| crystal | symmetry | functional | result |
|---|---|---|---|
| Ta₂PdGa₃ intermetallic | P6₃/mmc | DFT (r2SCAN) | main component V_zz of the EFG tensor at Ta -8.61 ×10²¹ V/m²; EFG asymmetry parameter η at the Ta site 0.00; magnitude of the Ta quadrupole coupling constant 660 MHz; highest ν_NQR(Ta) 141 MHz; main component V_zz of the EFG tensor at Pd 4.82 ×10²¹ V/m²; EFG asymmetry parameter η at the Pd site 0.00 |
| RbRh₅S₈ (rubidium rhodium sulfide) | C2/m | DFT (r2SCAN) | main component V_zz of the EFG tensor at Rb -5.02 ×10²¹ V/m²; EFG asymmetry parameter η at the Rb site 0.76; magnitude of the Rb quadrupole coupling constant 16.2 MHz; highest ν_NQR(Rb) 8.85 MHz |